Formula & Symmetry & Method & Result \\
\hline
Li3 S6 Sn2 U1 & C2/m & r2SCAN & distance to the convex hull 49 meV atom⁻¹; cohesive energy of the solid 4.05 eV per atom; D$_{calc}$ 4.41 g cm⁻³; formation enthalpy with spin-orbit coupling -1.186 eV per atom \\
Am1 Cl8 Fr2 & C2/m & r2SCAN+rVV10 & distance to the convex hull 36 meV atom⁻¹; D$_{calc}$ 4.23 g cm⁻³ \\
LaGa3(BO3)4 & R32 & r2SCAN & distance to the convex hull 12 meV atom⁻¹; cohesive energy of the solid 6.15 eV per atom; D$_{calc}$ 4.89 g cm⁻³ \\
U2(PO4)3 & Cc & r2SCAN+U & distance to the convex hull 0.0 meV atom⁻¹; D$_{calc}$ 4.28 g cm⁻³ \\
Br7 Tl3 Zr1 & Cm & r2SCAN+rVV10 & distance to the convex hull 65 meV atom⁻¹; cohesive energy of the solid 3.35 eV per atom; D$_{calc}$ 5.37 g cm⁻³; formation enthalpy with spin-orbit coupling -1.176 eV per atom \\
Ce1 Mg2 N4 Ti1 & Pmn2$_{1}$ & r2SCAN & distance to the convex hull 65 meV atom⁻¹; cohesive energy of the solid 5.28 eV per atom; D$_{calc}$ 4.49 g cm⁻³ \\
Br3 Cl4 Pb2 Rb3 & Imm2 & r2SCAN+rVV10 & distance to the convex hull 77 meV atom⁻¹; cohesive energy of the solid 3.20 eV per atom; D$_{calc}$ 3.93 g cm⁻³; formation enthalpy with spin-orbit coupling -1.623 eV per atom \\
C$_{12}$H$_{12}$FeN$_{10}$O$_{2}$ & P2$_{1}$/c & r2SCAN+rVV10 & distance to the convex hull 229 meV atom⁻¹; cohesive energy of the solid 4.94 eV per atom; D$_{calc}$ 1.90 g cm⁻³ \\